compound; symmetry; case; observed; method; remark; result
MoS3 (molybdenum trisulfide); Pnma; ε_biax = +2.4% in the (001) plane, all other strains zero; -; HSE06; -; calculated band gap Eg 1.55 eV
4H-SiC; P63mc; S on C's site next to interstitial O; -; HSE06; shallow levels aren't counted; lowest stable charge state q_min 0 e
Cs2ZrMo3O12; C2/c; -; -; r²SCAN; -; "distance to the convex hull 0.0 meV/atom; cohesive energy per atom 5.70 eV atom⁻¹; density 3.92 g/cm³"
Mg2PdAg5; Pbam; -; -; r²SCAN; -; heat of formation -0.22 eV atom⁻¹
Ca3BiO6 (calcium bismuth oxide); R-3; -; -; r²SCAN; -; "root mean square atomic displacement (Ca, ∥ c, 298 K) 0.095 Å; u_rms of Ca perpendicular to c at 298 K 0.087 Å; root mean square atomic displacement (Bi, ∥ c, 298 K) 0.081 Å; u_rms of Bi perpendicular to c at 298 K 0.077 Å; root mean square atomic displacement (O, ∥ c, 298 K) 0.104 Å; u_rms of O perpendicular to c at 298 K 0.095 Å"
Co3InSnS2 (cobalt indium tin sulfide); R-3m; excess electron self-trapped as a small polaron; -; r²SCAN; no self-trapped carrier was found; stabilisation energy of the self-trapped state 0.00 eV
intermetallic V6CrCo; Pm-3; -; -; r²SCAN; -; "average Bader volume per V atom 11.6 Å^3; average Bader volume per Cr atom 15.4 Å^3; average Bader volume per Co atom 16.4 Å^3"
Sr2LaPaO6 (strontium lanthanum protactinium oxide); P21/c; -; -; r2SCAN shifted to the HSE06 gap + spin-orbit coupling; -; "n(589 nm) nearly ⊥ ab 1.91; refractive index n along [010] at λ = 589 nm 1.93; refractive index at 589 nm in a direction 4° from the a axis 1.93"
Li2TiO3 (lithium metatitanate); Imm2; -; -; HSE06+BSE; -; "Eb^exc of the direct-exciton ground state 0.581 eV; excitation energy of the lowest-lying bright excitonic state 3.681 eV; index of refraction at 589 nm (excitons included) 2.342"
ordered Rb0.5K1.5NaAs; P3m1; -; -; HSE06; -; "calculated maximum bandgap in the neighbourhood of the Fermi energy 0.715 eV; calculated electronic gap between occupied and empty levels 0.715 eV"
ordered ZnSiAs0.5P1.5; C2; substitutional O impurity at the P site (O_P), Wyckoff site 4c, atomic coordinates 0.25, 0.76, 0.27; -; r2SCAN with HSE06 band edges; -; "zero-phonon transition energy for hole capture by the q = -1 defect 1.25 eV; lattice relaxation energy for hole capture by the -1 charge state 0.66 eV; average vibrational quantum for hole capture by a center of charge -1 20 meV; S (Huang–Rhys, lower bound) for h⁺ capture at q = -1 32.6; classical NMP hole-capture barrier (initial charge state -1) 0.13 eV; Eem (radiative h⁺ capture, initial charge -1) 0.59 eV"
K2LiMnCl5; Cmc21; -; -; r2SCAN+U+rVV10; -; "Vzz at the Li nucleus 0.098 ×10²¹ V/m²; EFG asymmetry parameter η at the Li site 0.89; magnitude of e²qQ/h at the Li site 0.094 MHz; highest NQR transition frequency for Li 0.053 MHz; Vzz at the Mn nucleus -1.56 ×10²¹ V/m²; EFG asymmetry parameter η at the Mn site 0.73"
LaCoAsN; P4/nmm; -; -; r²SCAN; -; "average Bader volume per La atom 19.8 Å^3; average Bader volume per Co atom 12.4 Å^3; average Bader volume per As atom 16.0 Å^3; average Bader volume per N atom 15.0 Å^3"
(100) ordered MgSiAs0.5P1.5 surface; C2; terminated by a half layer of P over MgSi, from the bulk band edges; -; HSE06; -; valence band maximum below the vacuum level 6.08 eV
La(SeH)2Cl; P21/m; -; -; r²SCAN; -; "average Bader volume per La atom 21.1 Å^3; average Bader volume per H atom 8.7 Å^3; average Bader volume per Se atom 30.3 Å^3; average Bader volume per Cl atom 28.5 Å^3"
Ba3InRuIrO9; P63mc; -; -; r²SCAN; -; "magnitude of e²qQ/h at the Ru site 27.0 MHz; highest NQR transition frequency for Ru 8.07 MHz"
YPd3Ge2 (yttrium palladium germanide); C2/m; -; -; r²SCAN; -; "Ge 4p electron count per atom (filled states) 2.9; barycentre of the filled part of the Ge 4p band referenced to the Fermi energy -3.54 eV"
Ba2InOsO6 (barium indium osmium oxide); Fm-3m; T = 600 K; -; r²SCAN; -; "phonon thermal conductivity 2.9 W/m·K; monoisotopic lattice thermal conductivity 2.9 W/m·K; phonon thermal conductivity for a grain size of 100 nm 2.5 W/m·K; lattice thermal diffusivity 1.0 mm²/s; ρc_v 2.81 MJ/(m³ K); specific-heat-weighted anharmonic phonon linewidth in percent of frequency 5.9"
Ba2Zr3S8 (barium zirconium sulfide); C2/m; T = 600 K; -; r2SCAN+rVV10; -; "phonon thermal conductivity along the a axis 1.1 W/m·K; b-axis lattice thermal conductivity 1.2 W/m·K; c-axis phonon thermal conductivity kph 1.7 W/m·K"
BaSr2As2; P-3m1; -; -; r2SCAN+rVV10; -; "vibrational contribution to the free energy at 50 K 19 meV/atom; vibrational contribution to the free energy at 100 K 11 meV/atom; vibrational contribution to the free energy at 200 K -17 meV/atom; vibrational contribution to the free energy at 298 K -57 meV/atom; vibrational contribution to the free energy at 600 K -226 meV/atom; vibrational contribution to the free energy at 1000 K -509 meV/atom"
xenotime-type scandium arsenate; -; T = 300 K; -; r²SCAN; -; "frequency at 50% cumulative lattice thermal conductivity 102 cm-1; frequency at 90% cumulative lattice thermal conductivity 261 cm-1"
Mg2HfSn2Se8 (magnesium hafnium tin selenide); C2/m; -; -; HSE06; -; calculated band gap Eg 0.67 eV
fcc argon; -; -; band gap = 14.3 eV (solid, solid, not at room temperature); HSE06; -; calculated band gap Eg 10.41 eV
intermetallic Na2Pd3In; R-3m; -; -; r²SCAN; -; "avg. Bader charge (Na) 0.80 e; avg. Bader charge (Pd) -0.64 e; avg. Bader charge (In) 0.33 e"